According to r²SCAN+rVV10, MnBO3 (R-3) (remark: the magnetic order is undecided) has a net moment per formula unit of 1.0 μB. At the r2SCAN meta-GGA level, Ca3Np2PuN6 (C2/m) shows a magnetic moment per formula unit of 10.00 μB. According to DFT (PBE), Mn3Cr3O8 (R-3m) (remark: not the ground state) has a total magnetic moment per formula unit of 22.99 μB. According to r²SCAN+U, sodium manganese dioxide (NaMnO2) (Pmmn) has a magnetic moment of 0.00 μB per formula unit. At the r2SCAN meta-GGA level, Ta4Ni3Os3Rh2 (Pm) shows a magnetic moment per formula unit of 0.00 μB. According to r2SCAN meta-GGA, Cs3H(SH)2 (Amm2) has a M_tot per f.u. of 0.00 μ_B. At the r2SCAN meta-GGA level, Ti3Pt5 (Ibam) shows a total spin moment of 0.00 μB/formula unit. At the r²SCAN+rVV10 level, VO(OH)2 (Amm2) shows a net magnetic moment of 0.00 μB per formula unit. At the WC level, CoRu2Sb (Fm-3m) (remark: another spin order may be lower) shows a total magnetic moment of 2.63 μB per formula unit. At the HSE06 hybrid DFT level, Lu2WO6 (P2/c) shows a magnetic moment per formula unit of 0.00 μB. According to DFT (PBE), NiPt (R-3m) has a total magnetic moment of 0.93 μB per formula unit. According to r²SCAN+rVV10, CsCaICl2 (I4/mcm) has a total magnetic moment of 0.00 μB per formula unit. At the HSE06 hybrid DFT level, BaMn3FeF11 (R3c) shows a magnetic moment of 10.00 μB per formula unit. According to r²SCAN+rVV10, Fe2Pt3 (Fdd2) has a magnetic moment per formula unit of 7.78 μB. According to r2SCAN meta-GGA, Na2Ge2O3 (I213) has a net moment per formula unit of 0.00 μB. At the r2SCAN meta-GGA level, ErNiGa2 (Cmcm) (remark: 4f moments left out) shows a magnetic moment per formula unit of 0.00 μB. At the r²SCAN+rVV10 level, Hf2InB2 (P6_3/mmc) shows a magnetic moment of 0.00 μB/formula unit. At the HSE06 hybrid DFT level, TlAg2PO4 (I-42m) shows a total magnetic moment per formula unit of 0.00 μB. At the HSE06 hybrid DFT level, Ru6Cu2IrCo6 (Cm) (remark: not the ground state) shows a M_tot per f.u. of 19.73 μ_B. At the r2SCAN meta-GGA level, NaGeON (Pca2_1) shows a total magnetic moment of 0.00 μB per formula unit. According to r2SCAN meta-GGA, Sr2TeO5 (Pnnm) has a magnetic moment per formula unit of 0.00 μB. At the HSE06 hybrid DFT level, MnInAl2 (I4/mmm) (remark: other calculations of this phase find no net moment) shows a net moment of 3.85 μB/formula unit. According to r2SCAN meta-GGA, NaCu4As2 (P-3m1) has a total spin moment of 0.00 μB per formula unit. At the r2SCAN meta-GGA level, LiScS2 (R-3m) shows a total magnetic moment of 0.00 μB/formula unit.